Q: What does DFT-r2SCAN give for Na2HPO4·H2O (space group P-1, #2)?
A: The mean Bader charge (Na) is 0.89 e, the mean Bader charge (H) is 0.63 e, the mean Bader charge (P) is 3.85 e and the mean Bader charge (O) is -1.51 e.

Q: What does DFT-r2SCAN give for TiCrSi (space group P-62m, #189)?
A: The mean Bader charge (Ti) is 1.30 e, the mean Bader charge (Cr) is 0.19 e and the mean Bader charge (Si) is -1.50 e.

Task: estimate the r2SCAN+rVV10 result for CsTlHgS2 (space group P2/c, #13).
Answer: mean Bader charge (Cs) 0.82 e, mean Bader charge (Tl) 0.46 e, mean Bader charge (Hg) 0.41 e and mean Bader charge (S) -0.85 e

Q: What does r2SCAN+U give for francisite-type ErCu3O2(SeO3)2Cl?
A: The mean Bader charge (Er) is 2.32 e, the mean Bader charge (Cu) is 1.22 e, the mean Bader charge (Se) is 2.09 e, the mean Bader charge (Cl) is -0.76 e and the mean Bader charge (O) is -1.17 e.

Q: What does DFT-r2SCAN give for Sr2InTaO6 (space group C2/m, #12)?
A: The mean Bader charge (Sr) is 1.63 e, the mean Bader charge (In) is 1.99 e, the mean Bader charge (Ta) is 3.00 e and the mean Bader charge (O) is -1.38 e.

Q: What does DFT-r2SCAN give for Ba3MoO6 (space group P21/c)?
A: The mean Bader charge (Ba) is 1.58 e, the mean Bader charge (Mo) is 2.88 e and the mean Bader charge (O) is -1.27 e.

Task: estimate the r2SCAN+rVV10 result for C10H14DyN3O10 (space group P-1, #2).
Answer: mean Bader charge (N) 0.13 e, mean Bader charge (H) 0.16 e, mean Bader charge (Dy) 2.28 e, mean Bader charge (C) 0.34 e and mean Bader charge (O) -0.83 e

Task: estimate the r2SCAN+U result for CsUI6 (space group R-3).
Answer: mean Bader charge (Cs) 0.87 e, mean Bader charge (U) 2.02 e and mean Bader charge (I) -0.48 e